Simulation summary

At the r2SCAN, with a core hole level, C3HS5Cl (space group P1) (element: C) shows a mean C 1s BE (with core hole) of 284.67 eV and a largest C 1s core-level shift between any two sites of 0.83 eV.